DFT results

* mercury indium gallium sulfide (HgInGaS4) [I-4]: r²SCAN+rVV10 cell volume V (14 atoms) 330.7 Å³
* TlBr3Cl [P1]: r²SCAN+rVV10 cell volume V (Z = 2) 342.3 Å³, volume per atom 34.23 Å³
* bismuth ruthenium aluminum oxide (BiRu2AlO6) [R3]: DFT (r2SCAN) cell volume V (hexagonal axes, Z = 3) 339.4 Å³
* AuSrBaO2I [C2/m]: DFT (PBEsol) cell volume V 621.5 Å³, number of atoms in the cell 24, volume per atom 25.90 Å³
* chromium germanide (CrGe) [P2_13]: DFT (r2SCAN) cell volume V 117.3 Å³, number of formula units Z 4
* lead platinum oxide (PbPt2O4) [P-1]: DFT (r2SCAN) cell volume V (14 atoms) 186.9 Å³
* TiCl4 [P21/c]: DFT (r2SCAN) cell volume V (Z = 4) 639.4 Å³
* tantalum carbide (Ta6C5) [C2/m]: DFT (r2SCAN) cell volume V 263.2 Å³, number of atoms in the cell 22
* wurtzite InSb [P6_3mc]: PBEsol+D3 cell volume V (Z = 2) 134.8 Å³
* tantalum tungsten carbide (Ta2WC3) [P-3m1]: DFT (PBEsol) cell volume V 64.26 Å³, number of atoms in the cell 6, volume per atom 10.71 Å³
* Mg5Ta3N8 [C2/m]: DFT (r2SCAN) cell volume V 331.5 Å³, number of atoms in the cell 32, volume per atom 10.36 Å³
* Ag5CuSn2 [Pmm2]: PET-OMAD-S (machine-learned potential) cell volume V 139.3 Å³, number of atoms in the cell 8, volume per atom 17.41 Å³
* TaY2PO8 [Cm]: DFT (PBE) cell volume V (24 atoms) 284.2 Å³, volume per atom 11.84 Å³
* GdCoGeSi2 [Cmmm]: PBE+U cell volume V 346.8 Å³, number of formula units Z 4, volume per atom 17.34 Å³
* Nb2ReS6 [Cm]: vdW-DF3-opt2 cell volume V (Z = 2) 328.7 Å³, volume per atom 18.26 Å³
* hafnium mercury selenide (HfHgSe2) [P3m1]: DFT (r2SCAN) cell volume V (Z = 1) 118.8 Å³
* nickel tantalum silicide (Ni2TaSi) [Imm2]: DFT (r2SCAN) cell volume V 1601 Å³, number of atoms in the cell 128
* Sc2SeS2 [Immm]: r²SCAN+rVV10 cell volume V 224.9 Å³, number of formula units Z 2
* intermetallic Fe2PtNi [Pmmm]: EAM (force field) cell volume V (4 atoms) 47.31 Å³, volume per atom 11.83 Å³
* Cu3Si2Bi3 [P1]: r²SCAN+rVV10 cell volume V (80 atoms) 1730 Å³
* LaI2Cl [I4/m]: r²SCAN+rVV10 cell volume V (Z = 8) 1212 Å³
* MgCdZnO3 [Imm2]: DFT (PBE) cell volume V 164.6 Å³, number of formula units Z 2, volume per atom 13.72 Å³
* intermetallic Mn2Pt4Cu3 [C2/m]: DFT (r2SCAN) cell volume V 249.5 Å³, number of atoms in the cell 18
* Pb3STeSe [C2/m]: DFT (PBEsol) cell volume V (24 atoms) 696.9 Å³
* hafnium thallium gallium nitride (Hf6TlGaN) [F-43m]: DFT (PBEsol) cell volume V (Z = 4) 665.3 Å³
* hafnium zirconium vanadium oxide (Hf2ZrVO8) [P-42m]: mBEEF cell volume V 127.7 Å³, number of formula units Z 1, volume per atom 10.64 Å³
* MgZn2-type Tc2Tb: DFT (r2SCAN) cell volume V (Z = 4) 219.8 Å³, volume per atom 18.32 Å³
* Cd3MgS2Te2 [Pm]: DFT (PBEsol) cell volume V 231.0 Å³, number of formula units Z 1
* Sn3Ge7Pb6 [R3m]: DFT (r2SCAN) cell volume V (hexagonal axes) 1535 Å³, number of atoms in the cell 48
* TlTeS [P1]: PET-OMat-S (machine-learned potential) cell volume V (Z = 2) 198.6 Å³
* Y4Zn2GaAl [R-3m]: DFT (r2SCAN) cell volume V (hexagonal axes, 24 atoms) 548.6 Å³
* L10 AuCu [P4/mmm]: DFT (PBE) cell volume V 30.00 Å³, number of formula units Z 1, volume per atom 15.00 Å³